Simulation summary

We ran r²SCAN+rVV10 on Li₂MgF₄ (Pbam, No. 55) and found that its compression modulus is 70 GPa.

When Cs₄BeGa₃Ti₃O₁₂(AsO₄) (P1, No. 1) is calculated with DFT-r2SCAN, the calculated smallest direct band-gap energy Eg,dir is 4.45 eV and the calculated electronic band gap Eg with SOC included is 4.40 eV.

When Rb3Tb2DyO6 (C2/m) is calculated with DFT-r2SCAN, the formation energy is -2.96 eV per atom.

We ran DFT-r2SCAN on ordered GeSe₀.₂S₀.₈ (C2/m, No. 12) and found that its solar absorptance of an opaque sample is 39 %, its luminous transmittance of a 10 nm thick film is 8 %, its spectral width of the hyperbolic regime is 0.00 eV and its average interband ε₂ between 800 and 2500 nm is 20.

We ran DFT-r2SCAN on CsGaO2 (Cmce) and found that its E(VB) − E(VB−1) is 0.00 eV.

When P63/mmc Co(0001) on P63mc InN(0001)A is calculated with r²SCAN+rVV10 with HSE06 band edges (remark: this method failed a lab check: a barrier's change between two metals on one substrate), the n-SBH is -0.238 eV and the p-SBH is 0.922 eV.

We ran DFT-r2SCAN on Zr2Ni2Ge (C2/c) and found that its lightness in the CIE L*a*b* color space is 76, its CIE a* is 4, its b* is 4 and its colour coordinate C* (CIELAB) is 5.

When BaMgSbF (P4/nmm, No. 129) is calculated with DFT-r2SCAN, the calculated energy gap is 1.57 eV.

We ran DFT-HSE06 on F on O's site next to a vacancy of La in hexagonal La2O3 (P-3m1) (remark: F_O–v_La can rearrange into a lower defect) and found that its metastable (-/2-) level relative to the valence band maximum is 0.89 eV and its metastable (-/2-) level's depth below the conduction band minimum is 4.42 eV.

We ran DFT-r2SCAN on Li₆CuF₁₂ (R3̄, No. 148) and found that its size of the Cu NMR quadrupolar coupling CQ is 0.563 MHz and its highest Cu NQR frequency is 0.282 MHz.

When LaInO₃ (P6₃/mmc, No. 194) (at 16 GPa) is calculated with DFT-PBEsol, the softest optical mode frequency at q = 0 (negative if unstable) is 66.44 cm-1.

We ran DFT-HSE06 on a defect pair of substitutional boron on the silicon site and interstitial oxygen in beta-Si₃N₄ (remark: B_Si–O_i(+1) can rearrange into a lower defect; B_Si–O_i can rearrange into a lower defect; shallow levels aren't counted) and found that its highest thermodynamically stable charge state is 1 e.

When Ag₆CrSiO₈ (I4₁/amd, No. 141) is calculated with DFT-r2SCAN, the Pugh ratio (K/G) is 3.41, the longitudinal sound velocity is 4.20 km/s, the shear sound velocity is 1.93 km/s, the mean acoustic wave velocity is 2.17 km/s, the Debye characteristic temperature is 270 K and the minimal lattice thermal conductivity (k_min) is 0.78 W/m·K.

When a neutral missing barium atom in BaCrS₂ (P4/nmm, No. 129) (μ_Ba at the Ba-rich limit) is calculated with DFT-r2SCAN, the E_f is 4.23 eV.

When VW5Ir6 (Immm) is calculated with DFT-r2SCAN, the electron occupation of the 3d subshell per vanadium atom is 3.9, the vanadium 3d band centre (filled states only, Fermi level at zero) is -2.02 eV, the electron occupation of the 5d subshell per tungsten atom is 4.9, the tungsten 5d band centre (filled states only, Fermi level at zero) is -3.26 eV, the electron occupation of the 5d subshell per iridium atom is 7.8 and the iridium 5d band centre (filled states only, Fermi level at zero) is -3.67 eV.

When Cu₂SnP (Pmmn, No. 59) is calculated with DFT-r2SCAN, the average Bader charge of Cu is 0.10 e, the average Bader charge of Sn is 0.33 e and the average Bader charge of P is -0.53 e.

We ran DFT-r2SCAN on Sc₇PS₅ (Cmcm, No. 63) and found that its principal EFG component Vzz at the P site is 3.99 ×10²¹ V/m² and its quadrupole asymmetry parameter for phosphorus is 0.58.

When the zinc-blende GaBi(210) surface is calculated with r²SCAN+rVV10, the surface energy γ is 0.61 J m-2.

When the double perovskite Sr₂NdSbO₆(101̄) surface (terminated by O over O and O, from the bulk band edges) is calculated with DFT-r2SCAN (remark: 4f levels left out), the surface ionisation energy is 5.90 eV.

When NiAgSb₄ (P2₁/c, No. 14) is calculated with DFT-r2SCAN, the plasma energy ħω_p is 4.21 eV, the root-mean-square Fermi velocity is 5.40 ×10⁵ m/s, the ρ0λ product is 15.9 ×10⁻¹⁶ Ω m², the lowest free-carrier plasma energy is 4.11 eV, the largest intraband plasma frequency is 4.32 eV and the resistivity scaling figure of merit ρλ for the best axis is 15.3 ×10⁻¹⁶ Ω m².

We ran r²SCAN + spin-orbit coupling on Cu2MgTiSe4 (I-42m) (remark: The undoped crystal's own electrons and holes change the coefficient by 10 μV/K or more up to 10¹⁸ per cm³ at 600 K and up to 10¹⁹ at 900 K, and the second set's often at heavier doping and lower temperature too. Those values hang on the gap, and on giving electrons and holes the same relaxation time. r2SCAN usually makes a gap too narrow. HSE06 gives these bands a gap of 1.71 eV) and found that its Seebeck coefficient along a at zero doping and T = 600 K is -46 uV/K, its Seebeck coefficient along a at zero doping and T = 900 K is 16 uV/K, its thermopower S (undoped, c direction, 600 K) is -353 uV/K and its thermopower S (undoped, c direction, 900 K) is -170 uV/K.

When MgGa₂SnN₄ (Pmn2₁, No. 31) (temperature: 300, grain: 20) is calculated with DFT-HSE06, the HSE06 BTE lattice thermal conductivity κL in the best-conducting direction at 300 K is 67.06 W/m·K, the mean lattice contribution to the thermal conductivity at 300 K with all elements monoisotopic (Boltzmann equation, HSE06) is 67.64 W/m·K, the 4ph share of the total scattering rate of heat-carrying phonons at 300 K (HSE06 phonon BTE) is 2.4 %, the phonon mean free path at which the normalized cumulative κL reaches 0.5 (BTE with HSE06, T = 300 K) is 446.2 nm, the a-axis lattice thermal conductivity at 300 K (BTE, HSE06) is 59.73 W/m·K and the lattice thermal conductivity along the b axis at 300 K from the Boltzmann transport equation with HSE06 is 59.86 W/m·K.

When BaYPd₂Al₄ (Amm2, No. 38) is calculated with r²SCAN+SOC, the atomic volume is 21.8 A^3/atom.

When LiCuScF₆ (P4₂nm, No. 102) is calculated with r²SCAN+U, the size of the Cu NMR quadrupolar coupling CQ is 163 MHz, the highest Cu NQR frequency is 82.2 MHz, the principal EFG component Vzz at the Sc site is 2.69 ×10²¹ V/m², the quadrupole asymmetry parameter for scandium is 0.76, the size of the Sc NMR quadrupolar coupling CQ is 14.3 MHz and the highest Sc NQR frequency is 2.88 MHz.

We ran r²SCAN+rVV10 with HSE06 band edges on a tellurium-on-zinc antisite defect in ordered Cd₀.₈₇₅Zn₀.₁₂₅Te (F4̄3m, No. 216) and found that its zero-phonon energy for electron capture at a centre of charge +1 is 1.16 eV, its reorganization energy for electron capture by the q = +1 defect is 0.33 eV, its ⟨ħω⟩ (e⁻ capture, initial q = +1) is 14 meV, its lower bound on the electron–phonon coupling strength (Huang–Rhys S) for electron capture at defect charge +1 is 23.0, its classical barrier for nonradiative electron capture in the +1 charge state is 0.53 eV and its PL peak position for radiative electron capture by the +1 charge state is 0.83 eV.

When Sc5CuIn3 (P63/mcm) is calculated with DFT-r2SCAN, the mass density is 5.28 g/cc.

We ran r²SCAN with HSE06 band edges on a missing magnesium atom in Mg₃TeO₆ (R3̄, No. 148) and found that its PL FWHM (300 K, electron capture, initial charge -1) is 0.76 eV.

We ran rVV10 on the (110) surface of Sr2RuH6 (Fm-3m) (10.6 Å film) (remark: doubtful: it includes the strain energy of another functional's geometry) and found that its surface energy γ is 0.90 J m-2.

When Pd₃Au₄In (Immm, No. 71) is calculated with DFT-r2SCAN, the lightness in the CIE L*a*b* color space is 81, the CIE a* is 0.00, the b* is 3 and the colour coordinate C* (CIELAB) is 3.

We ran r²SCANh, of the electrons alone, at long wavelengths on ZrSi₂O₆ (C2/c, No. 15) and found that its birefringence magnitude is 0.053 and its refr. index is 1.704.

When Sc₂Hf₂O₇ (C2/m, No. 12) is calculated with DFT-r2SCAN, the energy above the hull (EAH) is 169 meV per atom, the atomisation energy per atom is 7.36 eV per atom, the mass density is 5.82 g/cc and the ΔHf (incl. SOC) is -3.657 eV per atom.

We ran r²SCAN+rVV10 on SrNiSb (C2/m, No. 12) and found that its (ρλ)_max (worst transport axis) is 55.7 ×10⁻¹⁶ Ω m².